{"compound": "tetragonal Mn4CoPd15", "space_group": "P4/mmm", "method": "SOGGA", "magnetic moment per atom [Bohr magnetons per atom]": 1.07}
{"compound": "tetragonal CsRbNa2Se2", "space_group": "P4mm", "method": "PET-MAD-S 1.6 (machine-learned potential)", "G_Hill [GPa]": 10.50, "E_Hill [GPa]": 26.90, "second-order elastic constant C11 [GPa]": 39.53, "second-order elastic constant C12 [GPa]": 6.35, "second-order elastic constant C13 [GPa]": 15.97, "second-order elastic constant C33 [GPa]": 28.38}
{"compound": "K2NiF4-type Ca2GeO4", "space_group": "I4/mmm", "system": "(001) surface, ending in O over Ca", "method": "r²SCAN", "surface formation energy [J m⁻²]": 0.99}
{"compound": "cubic ordered In0.25Al0.75Sb", "space_group": "P-43m", "method": "r²SCAN", "remark": "signs depend on the cell's orientation", "d14 coefficient for second-harmonic generation [pm/V]": 91.3}
{"compound": "orthorhombic Y3TaO7", "space_group": "Cmcm", "method": "r²SCAN", "lowest optical phonon frequency at Γ (imaginary shown as negative) [1/cm]": -68.49, "average high-frequency dielectric constant": 4.244, "long-wavelength index of refraction (isotropic average)": 2.060}
{"compound": "BaCuGaP2", "space_group": "P21/c", "method": "r²SCAN", "average volume per atom [Å3/atom]": 20.4}
{"compound": "tetragonal Na5Pr4Si4O16F", "space_group": "I-4", "system": "Si monovacancy, at the chemical potential limit most favorable to the defect", "method": "r²SCAN with HSE06 band edges", "formation energy (charge -2, Fermi level at VBM) [eV]": 9.55, "formation energy (charge -3, Fermi level at VBM) [eV]": 13.03, "formation energy (charge -4, Fermi level at VBM) [eV]": 16.23}
{"compound": "RbNa2BiI6", "space_group": "R3", "method": "r²SCAN+rVV10", "E above hull [meV per atom]": 42, "energy of cohesion [eV atom⁻¹]": 2.54, "mass density [g cm⁻³]": 4.36, "formation energy with SOC [eV atom⁻¹]": -1.064}